First-principles data

Q: What does SevenNet-0 (machine-learned potential) give for LaLuO3 (P3m1)?
A: The volume of the unit cell is 73.78 Å³ and the number of formula units Z is 1.

Q: What does PBE+D3 give for KV2O4(IO3)3 (Ima2, orthorhombic)?
A: The volume of the unit cell (76 atoms) is 1136 Å³.

Task: estimate the r2SCAN+rVV10 result for 1T-platinum disulphide (P-3m1, trigonal).
Answer: volume of the unit cell (Z = 1) 56.04 Å³

Task: estimate the SevenNet-0 (machine-learned potential) result for Cs2LiTiCl6 (P-3m1, trigonal).
Answer: volume of the unit cell (10 atoms) 291.4 Å³

Task: estimate the SevenNet-l3i5 (machine-learned potential) result for Mo2CrMn (Fm-3m, cubic).
Answer: volume of the unit cell (Z = 4) 207.2 Å³

Task: estimate the r²SCAN result for Pd2AuAl (P4/mmm, tetragonal).
Answer: volume of the unit cell (4 atoms) 60.48 Å³

Task: estimate the r²SCAN result for lead(II) titanate (R3m, rhombohedral).
Answer: volume of the unit cell (hexagonal axes) 186.3 Å³ and number of atoms in the cell 15

Task: estimate the PET-MAD-S 1.6 (machine-learned potential) result for V2ON (P4/mmm, tetragonal).
Answer: volume of the unit cell (4 atoms) 35.17 Å³

Task: estimate the r²SCAN result for Rb2KLaF6 (P2_1/c, monoclinic).
Answer: volume of the unit cell 423.8 Å³ and number of formula units Z 2

Q: What does GGA-PBEsol give for ZrIr2Cu (P4/mmm, tetragonal)?
A: The volume of the unit cell (4 atoms) is 59.09 Å³.

Task: estimate the r²SCAN result for Cd2NiOsO6 (P21/c).
Answer: volume of the unit cell 222.6 Å³, number of atoms in the cell 20 and volume per atom 11.13 Å³

Q: What does r²SCAN give for BeCdZnTe3 (P3m1)?
A: The volume of the unit cell is 171.2 Å³ and the number of formula units Z is 1.

Task: estimate the r²SCAN result for argentic oxide (P4_2/m, tetragonal).
Answer: volume of the unit cell (Z = 8) 216.5 Å³ and volume per atom 13.53 Å³

Task: estimate the r²SCAN result for Sm3Mg2Al (P-3m1).
Answer: volume of the unit cell (6 atoms) 162.4 Å³

Task: estimate the r2SCAN+rVV10 result for LiOH·H2O (Cm).
Answer: volume of the unit cell (Z = 2) 89.04 Å³

Q: What does GGA-PBE give for Cs2AgInCl6 double perovskite (Fm-3m)?
A: The volume of the unit cell (40 atoms) is 1212 Å³ and the volume per atom is 30.29 Å³.

Task: estimate the Stillinger-Weber (force field) result for CdZn4Se5 (I-4m2, tetragonal).
Answer: volume of the unit cell 474.1 Å³ and number of formula units Z 2

Task: estimate the sX-LDA result for NiAs-type baria.
Answer: volume of the unit cell 76.58 Å³ and number of atoms in the cell 4

Task: estimate the r²SCAN result for Sc3GeN (P4/mbm, tetragonal).
Answer: volume of the unit cell (Z = 2) 165.2 Å³

Task: estimate the r2SCAN+D4 result for GaTeBr (Pnnm, orthorhombic).
Answer: volume of the unit cell 375.6 Å³ and number of formula units Z 4

Task: estimate the r2SCAN+rVV10 result for TlC2N3 (Imm2, orthorhombic).
Answer: volume of the unit cell (12 atoms) 206.9 Å³ and volume per atom 17.24 Å³

Task: estimate the r2SCAN+U result for CsCr(CO3)2 (R-3).
Answer: volume of the unit cell (hexagonal axes) 412.8 Å³, number of formula units Z 3 and volume per atom 13.76 Å³

Task: estimate the OFR2 result for ScPt3Ge (P4mm).
Answer: volume of the unit cell (5 atoms) 89.73 Å³ and volume per atom 17.95 Å³

Q: What does PBE+D3(BJ) give for Zr5S7Se3 (P3m1, trigonal)?
A: The volume of the unit cell is 338.2 Å³, the number of formula units Z is 1 and the volume per atom is 22.55 Å³.